Computed values

Task: estimate the the relaxation of a second structure type (r2SCAN) result for ScPdAs (space group F-43m).
Answer: calculated change of the functional's gap to the ZrBeSi-type form -0.55 eV and change of volume to the ZrBeSi-type form -5.2 %